r2SCAN meta-GGA run on Pb5In7 in Pmm2, #25, (001)-plane biaxial strain: +1.5% (remark: doubtful) finished: energy difference ΔE with respect to the unstrained lattice = 1.693 meV per atom
r2SCAN meta-GGA run on Rb6Si10O23 in Amm2, #38 finished: first-neighbor distance r(Si–O) = 1.57 Å, first-neighbor distance r(Rb–O) = 2.97 Å
r2SCAN+rVV10 run on orthorhombic GeSe(100)/orthorhombic PbCl2(001) interface finished: ideal work of separation = 0.315 J m⁻², shortest nearest-neighbor distance across the interface = 3.40 Å, interface dipole potential = -0.0308 eV
DFT (PBEsol) run on ScCuMg2S4 in Pmm2, #25 finished: relative energy E_rel (reference: I-42m ordering) = 46.47 meV per atom
AM05 run on ordered Sr0.8Ca0.2S in I4/mmm, #139 finished: calculated energy gap = 2.3 eV
HSE06 hybrid DFT run on NaGdS2 in R-3m, #166 finished: largest local magnetic moment (spin contribution) = 6.862 μB
SCAN+rVV10 run on Fe3Ru3TiHf2Si3 in Imm2, #44 (remark: doubtful: it includes the strain energy of another functional's geometry) finished: formation energy per atom = -0.7 eV/atom
r2SCAN meta-GGA run on (100) Pd2As surface in Cmc2_1, #36, Pd2As termination above Pd2As finished: isotropic part of the surface stress tensor (positive for tension) = 0.9 N/m
r2SCAN with HSE06 band edges run on Pd5Sr6O15 in C2, #5, fluorine substitutional on oxygen (F_O), on the 4c site with fractional coordinates (0.14, 0.85, 0.85) finished: zero-phonon transition energy for hole capture by the q = 0 defect = 1.31 eV, classical hole capture barrier from the configuration coordinate diagram (initial charge 0) = 0.05 eV
r2SCAN meta-GGA run on Bi2Mn2Ca in P2_1/m, #11 (remark: not the ground state; doubtful) finished: softest optical mode frequency at q = 0 (negative if unstable) = 38.09 cm⁻¹
r2SCAN+D3(BJ) run on BiMgSbF12 in P1, #1, (001)-plane biaxial strain: +3% (remark: without LO-TO splitting) finished: highest Γ-point phonon frequency = 690 cm⁻¹
r2SCAN+rVV10 with HSE06 band edges run on ordered BaSe0.25S0.75 in Cmmm, #65, fluorine substitutional on selenium (F_Se), in the growth environment that most promotes this defect (remark: further charges may be stable) finished: energy of formation for net charge +1 with the electron chemical potential at the VBM = -2.27 eV, energy of formation for net charge 0 with the electron chemical potential at the VBM = 0.69 eV